First-principles data

Within DFT-r2SCAN, monoclinic ZnAgNiLa₂ (P2₁/m, monoclinic) is found to have a bulk modulus of 53 GPa.
Within PET-OMat-S (machine-learned potential), tetragonal Al₃Fe₄Ge (P4/mmm, tetragonal) is found to have a bulk modulus of 166 GPa.
rhombohedral Pd₇Mn (R3̄m, rhombohedral) was studied in PET-OMat-S (machine-learned potential), where its bulk modulus equals 145 GPa.
orthorhombic Hg₂ZnMgSeTe₃ (Pmm2, orthorhombic) was studied in MACE-MPA-0 (machine-learned potential), where its bulk modulus equals 38 GPa.
Within MACE-MPA-0 (machine-learned potential), rhombohedral Al₃GaSb₃As (R3m, rhombohedral) is found to have a bulk modulus of 55 GPa.
Within DFT-r2SCAN, orthorhombic Be₂NiCo (Pmc2₁, orthorhombic) is found to have a bulk modulus of 178 GPa.
Within r²SCAN+rVV10, monoclinic Sb₄P₆Se₁₈ (P2₁/c, monoclinic) is found to have a bulk modulus of 22 GPa.
tetragonal Al₂Fe₂CaB (P4/mmm, tetragonal) was studied in DFT-r2SCAN, where its bulk modulus equals 90 GPa.
Within DFT-r2SCAN, orthorhombic Al₅Cu₇Zr (Imm2, orthorhombic) is found to have a bulk modulus of 141 GPa.
Within DFT-PBEsol, tetragonal Zn₅PdPt₄ (P4/mmm, tetragonal) is found to have a bulk modulus of 196 GPa.
Within PET-OMat-S (machine-learned potential), Au3Sb (Pm-3m) is found to have a bulk modulus of 103 GPa.
Within r²SCAN+rVV10, trigonal TaNaTe₂ (P31m, trigonal) is found to have a bulk modulus of 50 GPa.